DFT results

[r2SCAN] Ag3 Ba2 Zn2 (Cmcm, No. 63): real part ε1 of the complex permittivity for 633 nm light = -10, imaginary dielectric function ε2(633 nm) = 13